| crystal | space group | functional | Fermi-level DOS projected onto Ca 3d orbitals (per eV per Ca atom) | Fermi-level DOS projected onto Ag 4d orbitals (per eV per Ag atom) | Fermi-level DOS projected onto In 5s orbitals (per eV per In atom) | Fermi-level DOS projected onto In 5p orbitals (per eV per In atom) |
|---|---|---|---|---|---|---|
| CaAg4In4 | I4/m | r2SCAN | 0.36 | 0.037 | 0.094 | 0.36 |